First-principles data

When Hf2Si3C5 (I-4m2) is calculated with SCAN, the computed energy band gap is 0.00 eV. When trigonal TiSnPtS6 (P3m1) is calculated with DFT-LDA, the computed energy band gap is 0.20 eV. When Be3AlN3 (P-31m) is calculated with HSE06 hybrid DFT, the computed energy band gap is 5.22 eV. When orthorhombic Y2Ag3Al5 (Ibam) is calculated with r2SCAN meta-GGA, the computed energy band gap is 0.00 eV. We ran LAK on rhombohedral Sc2SnSb (R-3m) and found that its computed energy band gap is 0.00 eV. We ran r²SCAN+rVV10 on monoclinic Tl2Cu2I5 (C2/m) and found that its computed energy band gap is 0.00 eV. When a sheet of CuCl2 (+2.4% uniaxial strain in its plane, at right angles to a shortest lattice vector, other dimensions held) is calculated with HSE03, the computed energy band gap is 2.19 eV. We ran r2SCAN meta-GGA on triclinic Sm3AuO6 (P-1) (remark: 4f levels left out) and found that its computed energy band gap is 2.25 eV. When tetragonal LuZrZnCd (I4/mmm) is calculated with HSE12s, the computed energy band gap is 0.00 eV. When Au2CuIn (P4/mmm) (on the lattice of Ni2CuIn) is calculated with DFT-LDA, the computed energy band gap is 0.00 eV. We ran r2SCAN meta-GGA on trigonal Hg3SnS2F6 (P-3m1) and found that its computed energy band gap is 3.75 eV. We ran HSE06+D3 on triclinic BiTi6S13Cl (P1) and found that its computed energy band gap is 1.16 eV. When trigonal Eu3Rh2H12 (P-3m1) is calculated with HSE06 hybrid DFT, the computed energy band gap is 1.47 eV. We ran HSE06 hybrid DFT on orthorhombic ordered AlP0.4As0.4Sb0.2 (Imm2) and found that its computed energy band gap is 1.61 eV. When MgHgS2 (P-4m2) (at 1 GPa) is calculated with GW (G0W0@PBE), the computed energy band gap is 2.09 eV. We ran HISS on monoclinic In2PbGeI4Br2 (Cm) and found that its computed energy band gap is 2.10 eV.